Calculated properties

AlNb3(PO4)6 (space group R3), holes by HSE06+SOC (remark: The holes are so heavy that they may hop rather than move in bands, which the calculation assumes) → maximum power factor divided by relaxation time at room temperature 6.1 ×10¹⁰ W/(m K² s), maximum power factor divided by relaxation time at 600 K 7.0 ×10¹⁰ W/(m K² s), maximum power factor divided by relaxation time at 900 K 6.5 ×10¹⁰ W/(m K² s)
argyrodite Li6O(PO4)Br, holes by r2SCAN+SOC (remark: The holes are so heavy that they may hop rather than move in bands, which the calculation assumes) → maximum power factor divided by relaxation time at room temperature 4.0 ×10¹⁰ W/(m K² s), maximum power factor divided by relaxation time at 600 K 3.9 ×10¹⁰ W/(m K² s), maximum power factor divided by relaxation time at 900 K 4.1 ×10¹⁰ W/(m K² s)
Ba2LuBiO6 (space group R-3), holes by r2SCAN+SOC → maximum power factor divided by relaxation time at room temperature 40 ×10¹⁰ W/(m K² s), maximum power factor divided by relaxation time at 600 K 59 ×10¹⁰ W/(m K² s), maximum power factor divided by relaxation time at 900 K 59 ×10¹⁰ W/(m K² s)
LiAl(PO4)(OH) (space group P-1), electrons by HSE06+SOC → maximum power factor divided by relaxation time at room temperature 3.0 ×10¹⁰ W/(m K² s), maximum power factor divided by relaxation time at 600 K 8.2 ×10¹⁰ W/(m K² s), maximum power factor divided by relaxation time at 900 K 15 ×10¹⁰ W/(m K² s)
ScOF (space group P21/c), holes by HSE06+SOC → maximum power factor divided by relaxation time at room temperature 27 ×10¹⁰ W/(m K² s), maximum power factor divided by relaxation time at 600 K 46 ×10¹⁰ W/(m K² s), maximum power factor divided by relaxation time at 900 K 52 ×10¹⁰ W/(m K² s)
BaCu2S2 (space group Pnma), holes by r2SCAN+SOC → (S²σ/τ)_max at T = 600 K subject to abs(S) ≥ 100 μV/K 14 ×10¹⁰ W/(m K² s)
ScInTe3 (space group Cmc21), electrons by r2SCAN+SOC (remark: The undoped crystal's own electrons and holes change the coefficient by 10 μV/K or more up to 10¹⁸ per cm³ at 600 K and up to 10¹⁹ at 900 K, and the second set's often at heavier doping and lower temperature too. Those values hang on the gap, and on giving electrons and holes the same relaxation time. r2SCAN usually makes a gap too narrow. HSE06 gives these bands a gap of 0.86 eV) → maximum power factor divided by relaxation time at room temperature 13 ×10¹⁰ W/(m K² s), maximum power factor divided by relaxation time at 600 K 26 ×10¹⁰ W/(m K² s), maximum power factor divided by relaxation time at 900 K 37 ×10¹⁰ W/(m K² s)
AgAs2 (space group P21/c), holes by r2SCAN+SOC (remark: The undoped crystal's own electrons and holes change the coefficient by 10 μV/K or more up to 10¹⁸ per cm³ at 600 K and up to 10¹⁹ at 900 K, and the second set's often at heavier doping and lower temperature too. Those values, of which some even have their sign reversed, hang on the gap, and on giving electrons and holes the same relaxation time. r2SCAN usually makes a gap too narrow. HSE06 gives these bands a gap of 0.95 eV) → maximum power factor divided by relaxation time at room temperature 19 ×10¹⁰ W/(m K² s), maximum power factor divided by relaxation time at 600 K 47 ×10¹⁰ W/(m K² s), maximum power factor divided by relaxation time at 900 K 66 ×10¹⁰ W/(m K² s)
Cu2ZrSe3 (space group C2/m), holes by r2SCAN+SOC (remark: The undoped crystal's own electrons and holes change the coefficient by 10 μV/K or more up to 10¹⁸ per cm³ at 600 K and up to 10¹⁹ at 900 K, and the second set's often at heavier doping and lower temperature too. Those values, of which some even have their sign reversed, hang on the gap, and on giving electrons and holes the same relaxation time. r2SCAN usually makes a gap too narrow) → maximum power factor divided by relaxation time at room temperature 9.7 ×10¹⁰ W/(m K² s), maximum power factor divided by relaxation time at 600 K 25 ×10¹⁰ W/(m K² s), maximum power factor divided by relaxation time at 900 K 39 ×10¹⁰ W/(m K² s)
Sc2S3 (space group Fddd), holes by HSE06+SOC → (S²σ/τ)_max at room temperature subject to abs(S) ≥ 100 μV/K 7.4 ×10¹⁰ W/(m K² s)
BiIn2Te4 (space group P4/nnc), electrons by HSE06+SOC → maximum power factor divided by relaxation time at room temperature 5.9 ×10¹⁰ W/(m K² s), maximum power factor divided by relaxation time at 600 K 6.4 ×10¹⁰ W/(m K² s), maximum power factor divided by relaxation time at 900 K 6.6 ×10¹⁰ W/(m K² s)
Ca5(AsO4)3F (space group P-1), holes by r2SCAN+SOC (remark: The holes are so heavy that they may hop rather than move in bands, which the calculation assumes) → maximum power factor divided by relaxation time at room temperature 3.1 ×10¹⁰ W/(m K² s), maximum power factor divided by relaxation time at 600 K 4.1 ×10¹⁰ W/(m K² s), maximum power factor divided by relaxation time at 900 K 4.0 ×10¹⁰ W/(m K² s)